Simulation summary

Within r2SCAN+rVV10, C22H18N4O4 (P-1) is found to have a shear modulus of 7.4 GPa, a Young's modulus of 19.4 GPa, a Poisson ratio of 0.32, a density of 1.57 g/cm³, a hydrostatic bulk modulus of 15.9 GPa and a universal anisotropy index of 3.6.

scheelite-type RbIO4 was studied in DFT-r2SCAN, where its shear modulus equals 10.9 GPa, its Young's modulus equals 28.3 GPa, its Poisson ratio equals 0.29, its density equals 4.02 g/cm³, its hydrostatic bulk modulus equals 22.7 GPa and its universal anisotropy index equals 0.68. Measurements on RbIO4 (I41/a) find a density of 3.918 g/cm³ (tetragonal H0_4).

HfRhIrCu (Pmmm) was studied in DFT-r2SCAN, where its shear modulus equals 96.5 GPa, its Young's modulus equals 253 GPa, its Poisson ratio equals 0.31, its density equals 15.2 g/cm³, its hydrostatic bulk modulus equals 226 GPa and its universal anisotropy index equals 0.58.

Within DFT-r2SCAN, MgPtAu (Cm) is found to have a shear modulus of 57.5 GPa, a Young's modulus of 153 GPa, a Poisson ratio of 0.33, a density of 14.2 g/cm³, a hydrostatic bulk modulus of 148 GPa and a universal anisotropy index of 0.54.

Li2CdGe (F-43m) was studied in DFT-r2SCAN, where its shear modulus equals 33 GPa and its Young's modulus equals 82 GPa.

Mg30NiFeO32 (P4/mmm) was studied in r2SCAN+U, where its shear modulus equals 131 GPa, its Young's modulus equals 311 GPa, its Poisson ratio equals 0.19, its density equals 3.77 g/cm³, its hydrostatic bulk modulus equals 168 GPa and its universal anisotropy index equals 0.12.

cubic Li2MgSi (P-43m, No. 215) was studied in DFT-r2SCAN, where its shear modulus equals 43 GPa and its Young's modulus equals 98 GPa.

tetragonal BaMg2AgZn (I4mm, No. 107) was studied in DFT-r2SCAN, where its shear modulus equals 13.2 GPa, its Young's modulus equals 35.5 GPa, its Poisson ratio equals 0.34, its density equals 4.54 g/cm³, its hydrostatic bulk modulus equals 36.5 GPa and its universal anisotropy index equals 0.55.

Within r2SCAN+rVV10, cubic Sr4GeP4 (P-43n, No. 218) is found to have a shear modulus of 32.9 GPa, a Young's modulus of 81.7 GPa, a Poisson ratio of 0.24, a density of 3.74 g/cm³, a hydrostatic bulk modulus of 53.1 GPa and a universal anisotropy index of 0.08.

tetragonal SrAg2F8 (I-4, No. 82) was studied in DFT-r2SCAN, where its shear modulus equals 9.7 GPa, its Young's modulus equals 26.6 GPa, its Poisson ratio equals 0.37, its density equals 4.80 g/cm³, its hydrostatic bulk modulus equals 32.7 GPa and its universal anisotropy index equals 0.78.

Within DFT-r2SCAN, rhombohedral Sc2PTe (R-3m, No. 166) is found to have a shear modulus of 56.8 GPa, a Young's modulus of 139 GPa, a Poisson ratio of 0.22, a density of 4.71 g/cm³, a hydrostatic bulk modulus of 83.7 GPa and a universal anisotropy index of 0.35.

tetragonal BiZrGe2O8 (I-4m2, No. 119) was studied in DFT-r2SCAN, where its shear modulus equals 71.7 GPa, its Young's modulus equals 189 GPa, its Poisson ratio equals 0.32, its density equals 6.36 g/cm³, its hydrostatic bulk modulus equals 173 GPa and its universal anisotropy index equals 1.4.